Simulation summary

## ZnCdMnNbO₆ in P1, triclinic
r²SCANh results
unit cell volume (Z = 1): 112.2 Å³

## MoPt2-type VNi₂
r2SCAN results
unit cell volume (Z = 2): 66.60 Å³

## HgReO₄Cl in C2/m, monoclinic
r²SCAN+rVV10 results
unit cell volume (Z = 4): 525.6 Å³
volume per atom: 18.77 Å³

## TlBi(SeO4)2 in R-3
r2SCAN results
unit cell volume (hexagonal axes, 36 atoms): 596.5 Å³

## Cr₂NbSe₆ in C2/m, monoclinic
r²SCAN+rVV10 results
unit cell volume (Z = 2): 393.8 Å³

## ordered Ca₂Ta₀.₅Nb₀.₅N₃ in C2, monoclinic
HISS results
unit cell volume: 305.5 Å³
number of atoms in the cell: 24
volume per atom: 12.73 Å³

## Nb7O13 in P-1
r2SCAN results
unit cell volume: 473.6 Å³
number of atoms in the cell: 40

## Li₂CdSn in Fm3̄m, cubic
r2SCAN results
unit cell volume (16 atoms): 298.2 Å³
volume per atom: 18.64 Å³